Simulation summary

Within r2SCAN, Ta5W2 (R-3m) is found to have a permittivity at 633 nm (ε2) of 16.